According to r2SCAN meta-GGA, La4Ni3O10 [I4/mmm] has a closest Ni–O contact distance of 1.90 Å and a closest La–O contact distance of 2.39 Å.

According to r2SCAN meta-GGA, tetragonal Mn$_2$RhAuN [#123] has a closest Mn–N contact distance of 1.99 Å, a closest Rh–N contact distance of 2.05 Å and a closest Rh–Au contact distance of 2.82 Å.

At the r²SCAN+U level, monoclinic Ag$_3$FeV$_2$O$_8$ [#15] shows a closest V–O contact distance of 1.69 Å, a closest Fe–O contact distance of 1.99 Å and a closest Ag–O contact distance of 2.30 Å.

According to r2SCAN meta-GGA, CaCu3Al2 [P6/mmm] has a closest Cu–Al contact distance of 2.51 Å and a closest Ca–Al contact distance of 3.05 Å.